Simulation summary

| crystal | symmetry | method | result |
|---|---|---|---|
| ordered LaPt2Sb1.5As0.5 | P-4m2, #115 | DFT (r2SCAN) | La 5d partial density of states at the Fermi level per eV per La atom 0.36; La 4f partial density of states at the Fermi level per eV per La atom 0.085; Pt 5d partial density of states at the Fermi level per eV per Pt atom 0.21; Sb 5s partial density of states at the Fermi level per eV per Sb atom 0.025; Sb 5p partial density of states at the Fermi level per eV per Sb atom 0.23; As 4s partial density of states at the Fermi level per eV per As atom 0.026 |
| Mn2Pd9In | P4/mmm, #123 | DFT (r2SCAN) | Mn 3d partial density of states at the Fermi level per eV per Mn atom 0.20; Pd 4d partial density of states at the Fermi level per eV per Pd atom 0.75; In 5s partial density of states at the Fermi level per eV per In atom 0.14; In 5p partial density of states at the Fermi level per eV per In atom 0.19 |
| Mn2CuZn6 | P6/mmm, #191 | DFT (r2SCAN) | Mn 3d partial density of states at the Fermi level per eV per Mn atom 0.62; Cu 3d partial density of states at the Fermi level per eV per Cu atom 0.063; Zn 3d partial density of states at the Fermi level per eV per Zn atom 0.007 |
| Ag5Au7 | C2/m, #12 | DFT (r2SCAN) | Ag 4d partial density of states at the Fermi level per eV per Ag atom 0.045; Au 5d partial density of states at the Fermi level per eV per Au atom 0.074 |
| Sr3Ge2N2 | P21/m | DFT (r2SCAN) | Sr 4d partial density of states at the Fermi level per eV per Sr atom 0.12; Ge 4s partial density of states at the Fermi level per eV per Ge atom 0.009; Ge 4p partial density of states at the Fermi level per eV per Ge atom 0.22; N 2p partial density of states at the Fermi level per eV per N atom 0.092 |
| LaTa2N4 | Cmcm, #63 | DFT (r2SCAN) | La 5d partial density of states at the Fermi level per eV per La atom 0.055; La 4f partial density of states at the Fermi level per eV per La atom 0.075; Ta 5d partial density of states at the Fermi level per eV per Ta atom 0.41; N 2p partial density of states at the Fermi level per eV per N atom 0.072 |
| Cu2Zn | Cmmm, #65 | DFT (r2SCAN) | Cu 3d partial density of states at the Fermi level per eV per Cu atom 0.082; Zn 3d partial density of states at the Fermi level per eV per Zn atom 0.007 |
| NbCo4Al5 | P4/mmm, #123 | DFT (r2SCAN) | Nb 4d partial density of states at the Fermi level per eV per Nb atom 0.66; Co 3d partial density of states at the Fermi level per eV per Co atom 0.42; Al 3p partial density of states at the Fermi level per eV per Al atom 0.12 |